Calculated properties

When Fe6 Ge6 Mg1 in P6/mmm is calculated with DFT-r2SCAN, the imaginary part of the interband dielectric function at 0.5 eV is 64, the imaginary part of the interband dielectric function at 0.75 eV is 49, the imaginary part of the interband dielectric function at 1 eV is 35, the imaginary part of the interband dielectric function at 1.25 eV is 33, the imaginary part of the interband dielectric function at 1.5 eV is 28 and the imaginary part of the interband dielectric function at 2 eV is 21. When Ir1 Tc1 Zr2 in Fm-3m is calculated with DFT-r2SCAN, the imaginary part of the interband dielectric function at 3 eV is 24 and the imaginary part of the interband dielectric function at 5 eV is 13.